* Cd5HgTe6 (space group C2, #5), (100) slab, d_slab = 20.7 Å: TM theoretical smallest direct gap 1.007 eV
* Mg3CdZn4Se8 (space group P3m1), on the lattice of Mg3CdZn4S8: SCAN+rVV10 theoretical smallest direct gap 1.869 eV
* ordered GaP0.25As0.5Sb0.25 (space group Pmm2, #25): r²SCAN theoretical smallest direct gap 0.626 eV
* ordered In0.75Al0.25Sb0.75As0.25 (space group Cm, #8), -1% uniaxial deformation along [100]: B3PW91 theoretical smallest direct gap 0.913 eV
* Ba2GeNAs (space group P21/m, #11), (010) slab, d_slab = 4.2 Å: HSE06 theoretical smallest direct gap 1.231 eV
* ordered Zr0.5Ti0.5Se3 (space group P-1, #2): r²SCAN+D3(BJ) theoretical smallest direct gap 0.605 eV
* SrNiTeO6 (space group P312), +2.4% biaxial strain in the (0001) plane: DD-RSH-CAM+SOC theoretical smallest direct gap 4.546 eV
* B4 MgS: HSE06 theoretical smallest direct gap 4.545 eV
* I-Cu2WS4 (space group I-42m, #121): HSE06 theoretical smallest direct gap 2.685 eV
* IrPS (space group P213): PBE0-1/3 theoretical smallest direct gap 4.731 eV
* CsC2O2 (space group C2/m, #12), +1.2% uniaxial deformation along [010]: N12-SX theoretical smallest direct gap 4.356 eV
* In2AlGa2P4As (space group Cm), +2.4% uniaxial strain along [100]: GLLB-SC theoretical smallest direct gap 1.780 eV